Calculated properties

compound; symmetry; case; functional; remark; result
ZrRu2Si2; -; (100) film, about 8 Å thick (on the ordered crystal's own axes), with Pd for the outermost Ru; r2SCAN; doubtful; electron work function 4.72 eV
orthorhombic Ga₃Al₁₁; Immm, no. 71; -; r2SCAN; -; "λ_dip (reflectance) 650 nm; reflectance at the local minimum of the reflection spectrum 84 %"
KTaP2O6(P2O7); P2_12_12_1, no. 19; substitutional thulium on the potassium site, in the growth environment that most promotes this defect; r2SCAN with HSE06 band edges; further charges may be stable; defect formation energy with EF halfway between the VBM and CBM -1.19 eV
trigonal ordered W₀.₅Mo₀.₅Se₀.₅S₁.₅; P3m1, no. 156; -; r2SCAN+rVV10; -; bulk modulus B0 57 GPa
cubic HfFeRhSn; F4̄3m, no. 216; -; r2SCAN; -; computed electronic band gap 0.00 eV
monoclinic Ba₂W₂N₅; P2₁/c, no. 14; -; HSE06+D3; -; computed electronic band gap 0.00 eV
tetragonal ordered Sr₀.₈Ca₀.₂F₂; I4/m, no. 87; free carriers (electrons); r2SCAN with spin–orbit coupling; -; "maximum S²σ/τ at room temperature 3.1 ×10¹⁰ W/(m K² s); maximum S²σ/τ at 600 K 8.5 ×10¹⁰ W/(m K² s); maximum S²σ/τ at 900 K 15 ×10¹⁰ W/(m K² s)"
HfRh3; Pm-3m; -; r2SCAN; -; "mean force-constant self-term for Hf 160 N/m; mean force-constant self-term for Rh 171 N/m"
monoclinic NaLiZnTe₂; P2/m, no. 10; -; r2SCAN+rVV10; -; "mass density 4.51 g/cm3; energy relative to competing phases 6 meV atom⁻¹; cohesive energy (E_coh) 2.80 eV/atom"
tetragonal Ca₂LaSnN; P4/mmm, no. 123; neutral vacant N site (Va_N); r2SCAN+rVV10; -; net moment change per monovacancy (ΔM_vac) 0.00 Bohr magnetons
tetragonal ordered LaIr₂Ge₀.₅Si₁.₅; P4̄m2, no. 115; -; N12; -; formation energy per atom -1.07 eV/atom
tetragonal LaYCu₂O₂Se₂; P4mm, no. 99; hole carriers; HSE06 with spin–orbit coupling; -; "thermoelectric power at 900 K and a carrier density of 1e+18 cm⁻³ 695 μV/K; thermoelectric power at 900 K and a carrier density of 1e+19 cm⁻³ 497 μV/K; thermoelectric power at 900 K and a carrier density of 1e+20 cm⁻³ 305 μV/K; thermoelectric power at 900 K and a carrier density of 1e+21 cm⁻³ 138 μV/K"
half-Heusler HfCoSb; F4̄3m, no. 216; O substituting for Sb (O_Sb); r2SCAN with HSE06 band edges; further charges may be stable; "no-phonon line energy for electron trapping by the defect in charge state 0 0.80 eV; lattice relaxation energy for electron capture by the 0 charge state 0.07 eV; photoluminescence peak energy for radiative recombination of a conduction-band electron with the defect in charge state 0 0.73 eV; emission linewidth at room temperature for electron capture by the 0 charge state 0.14 eV"
LaPd2Ag; R-3m; -; r2SCAN; -; ρλ product along the least favorable axis 25.5 ×10⁻¹⁶ Ω m²
vacancy-ordered layered perovskite Cs₃Bi₂Br₉; -; Mg substituting for Bi (Mg_Bi), at the defect's most favorable μ limit; r2SCAN+rVV10 with HSE06 band edges; further charges may be stable; "formation energy E_f of the defect with charge +1 for a Fermi level at the top of the valence band 1.68 eV; formation energy E_f of the defect with charge 0 for a Fermi level at the top of the valence band 1.04 eV; formation energy E_f of the defect with charge -1 for a Fermi level at the top of the valence band 2.22 eV"
CsCl-type YRh; -; -; r2SCAN; -; "Y 4d partial density of states at the Fermi level per eV per Y atom 0.31; Rh 4d partial density of states at the Fermi level per eV per Rh atom 0.42"